Computed values

Within r2SCAN meta-GGA, In3 Sc3 Zr2 (space group No. 71) is found to have a volume of the unit cell (Z = 2) of 360.8 Å³.
Cl9 Cr2 Ga1 Rb3 (space group No. 164) was studied in r2SCAN+U+rVV10, where its unit-cell volume (15 atoms) equals 372.8 Å³.
Within HISS, Ti4Al3 (space group P6/mmm) is found to have a conventional cell volume (7 atoms) of 111.4 Å³.
Within r2SCAN meta-GGA, RbLi2AlF6 (space group Immm) is found to have a unit cell volume (20 atoms) of 256.2 Å³.
Within HSE06+D3, mercurous azide (space group No. 14) is found to have a volume of the conventional unit cell (16 atoms) of 276.1 Å³ and a volume per atom of 17.26 Å³.
V2Pt3Zn (space group P4/mmm) was studied in DFT (PBEsol), where its conventional cell volume equals 83.15 Å³ and its number of formula units Z equals 1.
Within r2SCAN meta-GGA, CoCu2Al4 (space group R-3m) is found to have a volume of the unit cell (hexagonal axes) of 280.1 Å³ and a number of formula units Z of 3.
Ag2 Na1 O6 Pd3 (space group No. 10) was studied in SevenNet-0 (machine-learned potential), where its unit cell volume (Z = 1) equals 168.9 Å³ and its volume per atom equals 14.08 Å³.
Within MACE-MPA-0 (machine-learned potential), K2 Nb1 O6 Ta1 (space group No. 123) is found to have a unit cell volume of 132.2 Å³ and a number of formula units Z of 1.
Within PET-OMat-S (machine-learned potential), YMg3Si2 (space group P6/mmm) is found to have a cell volume V (Z = 1) of 123.9 Å³.
Within r2SCAN meta-GGA, Nb5Ga3B (space group P63/mcm) is found to have a cell volume V (Z = 2) of 279.9 Å³.
Within DFT (PBEsol), Ag1 Hg2 Mg1 Te4 (space group No. 40) is found to have a cell volume (Z = 4) of 1054 Å³ and a volume per atom of 32.95 Å³.
cesium tellurite (space group No. 150) was studied in PET-OMAD-S (machine-learned potential), where its unit cell volume (Z = 2) equals 315.5 Å³ and its volume per atom equals 26.29 Å³.
Cd1 Cl1 Cs2 I3 (space group No. 71) was studied in r2SCAN meta-GGA, where its unit-cell volume equals 616.9 Å³, its number of formula units Z equals 2 and its volume per atom equals 44.07 Å³.
K2ZnCl4 (space group I4/mmm) was studied in r2SCAN meta-GGA, where its cell volume equals 372.4 Å³ and its number of formula units Z equals 2.
Within r2SCAN meta-GGA, Cs2 F5 In1 (space group No. 123) is found to have a cell volume V of 188.0 Å³ and a number of formula units Z of 1.
Within r2SCAN meta-GGA, Li1 Lu1 Rh1 Sb1 (space group No. 216) is found to have a unit cell volume (Z = 4) of 278.6 Å³.
Within HISS, SrHfPtAs2 (space group I-4m2) is found to have a volume of the conventional unit cell (Z = 2) of 227.6 Å³.
Cd6 S4 Se1 Te1 (space group No. 8) was studied in Stillinger-Weber (force field), where its cell volume (Z = 2) equals 640.4 Å³.
Al1 F4 Ga1 (space group No. 9) was studied in r2SCAN meta-GGA, where its unit-cell volume equals 315.8 Å³ and its number of formula units Z equals 4.
Within r2SCAN meta-GGA, Se5 Si1 Y5 (space group No. 12) is found to have a cell volume (Z = 2) of 578.8 Å³.
Ag1 Mg3 Rh1 Y3 Zn1 (space group No. 174) was studied in r2SCAN meta-GGA, where its volume of the unit cell equals 200.9 Å³ and its number of formula units Z equals 1.
cobalt orthovanadate (space group No. 12) was studied in r2SCAN+U, where its conventional cell volume (26 atoms) equals 285.2 Å³ and its volume per atom equals 10.97 Å³.
Within HSE06 hybrid DFT, Al2 Ga2 N3 P1 (space group No. 156) is found to have a cell volume V (Z = 1) of 102.0 Å³ and a volume per atom of 12.75 Å³.
Co1 Fe4 Mn4 (space group No. 139) was studied in DFT (PBEsol), where its cell volume V equals 183.0 Å³ and its number of formula units Z equals 2.
Within DFT (PBEsol), Ga1 In1 P2 (space group No. 156) is found to have a conventional cell volume of 181.6 Å³, a number of formula units Z of 2 and a volume per atom of 22.70 Å³.
beta-tin nitride was studied in SevenNet-0 (machine-learned potential), where its conventional cell volume (14 atoms) equals 243.6 Å³.
Within r2SCAN meta-GGA, La2 O5 Pd2 (space group No. 84) is found to have a conventional cell volume (18 atoms) of 253.3 Å³ and a volume per atom of 14.07 Å³.
As5 Ga4 In1 (space group No. 160) was studied in r2SCAN meta-GGA, where its unit cell volume (hexagonal axes) equals 716.2 Å³ and its number of atoms in the cell equals 30.
Within DFT (PBEsol), CsCl-type HfRu is found to have a unit cell volume of 32.85 Å³ and a number of formula units Z of 1.
Within r2SCAN meta-GGA, Cd2 Zn1 (space group No. 12) is found to have a volume of the unit cell (Z = 2) of 118.8 Å³ and a volume per atom of 19.80 Å³.
La3 O3 Te1 (space group No. 148) was studied in SevenNet-l3i5 (machine-learned potential), where its conventional cell volume (hexagonal axes) equals 1028 Å³, its number of formula units Z equals 6 and its volume per atom equals 24.49 Å³.